1. tetragonal BeCd4S5 (space group I-4): hybrid DFT (HSE06) minimum swap energy ΔE_swap over pairs of unlike atoms 0.44 eV
2. defect pyrochlore TaCsTeO6 (space group Imma), elements: metals: DFT (r2SCAN) minimum swap energy ΔE_swap over pairs of unlike atoms 0.16 eV